First-principles data

6 nm layer of Ga$_{23}$In$_{13}$N$_{36}$:Ba by VASP (HSE06 on PBE+U geometries) → trap energy measured from the top of the valence band 1.027 eV, electron capture barrier ΔE$_b$ 0.112 eV, log10 of the nonradiative SRH lifetime -8.61 s, η$_{int}$ at 1000 A/cm² 23.4 %
10 nm layer of Ga$_{18}$In$_{18}$N$_{36}$:Ca by VASP (HSE06 on PBE+U geometries) → trap energy measured from the top of the valence band 0.5262 eV, log10 of the nonradiative SRH lifetime -6.94 s, log₁₀ IQE at 10 A/cm² 1.68 %
C in 400 nm of Ga21In15N36, doped to 1e17 cm⁻³ by VASP (PBE+U) → trap energy measured from the top of the valence band 0.6839 eV, V$_{OC}$ 1.50 V
400-nm-thick Hg-containing Ga$_{19}$In$_{17}$N$_{36}$ with a background doping of 1 × 10¹⁷ cm⁻³ by VASP (HSE06 on PBE+U geometries) → trap energy measured from the top of the valence band 0.7583 eV, V$_{OC}$ 1.36 V